First-principles data

Formula, Symmetry, Theory, Width of hyperbolic range [eV], Mean interband ε2 from 800 to 2500 nm
Y2IrPtSi4, Amm2, r2SCAN, 0.00, 29
Ca2Ni2Si, C2/c, r2SCAN, 0.18, 25
Mg8Zr, I4/mmm, r2SCAN, 0.00, 55
MgNiAl9, P6_3/mmc, r2SCAN, 0.00, 77
BaAg2Zn5, Immm, r2SCAN, 0.00, 50
SrAg8In3, R3m, r2SCAN, 0.00, 46
BaNi2Ge2, C2/m, r2SCAN, 0.00, 22
Ni2PtSb, P4/mmm, r2SCAN, 0.00, 30
Sc2RuAl3, R-3m, r2SCAN, 0.00, 37
Sc3CuAu2Zn3, P-62m, r2SCAN, 0.00, 35
Mg6In5, Cmmm, r2SCAN, 0.00, 54
Ni9Ga2Al, P4/mmm, r2SCAN, 0.00, 52